DFT (r2SCAN) predicts that ZrP2 (Pnma) has a resistivity at 300 K with current parallel to a of 31 μΩ·cm, an electrical resistivity along the b axis at 300 K of 34 μΩ·cm and a ρ$_{c}$(300 K) of 81 μΩ·cm. DFT (PBEsol) gives TaCrP (No. 62) a resistivity at 300 K with current parallel to a of 56 μΩ·cm, an electrical resistivity along the b axis at 300 K of 69 μΩ·cm and a ρ$_{c}$(300 K) of 67 μΩ·cm. DFT (PBEsol) gives orthorhombic MnCoSi (No. 62) a resistivity at 300 K with current parallel to a of 71 μΩ·cm, an electrical resistivity along the b axis at 300 K of 46 μΩ·cm and a ρ$_{c}$(300 K) of 55 μΩ·cm. DFT (r2SCAN) predicts that LaNiZnSn$_{2}$ (No. 129) has a resistivity at 300 K with current parallel to a of 16 μΩ·cm and a ρ$_{c}$(300 K) of 59 μΩ·cm.